Formula	Symmetry	Theory	Pb a-axis RMS displacement at 298 K [Å]	r.m.s. amplitude of vibration of lead parallel to the b axis at 298 K [Å]	Root mean square atomic displacement (Pb, ∥ c, 298 K) [Å]	Pd a-axis RMS displacement at 298 K [Å]	r.m.s. amplitude of vibration of palladium parallel to the b axis at 298 K [Å]	Root mean square atomic displacement (Pd, ∥ c, 298 K) [Å]
Pb2PdCl6	P21/c	r²SCAN+rVV10	0.140	0.151	0.145	0.120	0.118	0.114